Calculated properties

KCuMnS2 [Cccm] was studied in GGA-PBE, where its unit cell volume (20 atoms) equals 406.8 Å³.
Within r²SCAN, GaSc4YN6 [C2] is found to have a conventional cell volume (Z = 2) of 280.3 Å³.
Zn6S5Se [R3m] was studied in GGA-PBEsol, where its cell volume (hexagonal axes) equals 708.0 Å³ and its number of formula units Z equals 3.
Cr2V3B6 [Cmmm] was studied in r²SCAN, where its volume of the unit cell equals 183.7 Å³ and its number of atoms in the cell equals 22.
hexagonal CoNiP [P-62m] was studied in SevenNet-0 (machine-learned potential), where its conventional cell volume (9 atoms) equals 97.34 Å³ and its volume per atom equals 10.82 Å³.
hexagonal diamond Si [P63/mmc] was studied in GFN1-xTB (tight binding), where its conventional cell volume (4 atoms) equals 88.11 Å³.
Cd2Sb2AsI [C2/c] was studied in r2SCAN+rVV10, where its cell volume (Z = 4) equals 734.2 Å³.
Pt2Co2GeSi3 [Pm] was studied in GGA-PBEsol, where its conventional cell volume (8 atoms) equals 108.0 Å³ and its volume per atom equals 13.50 Å³.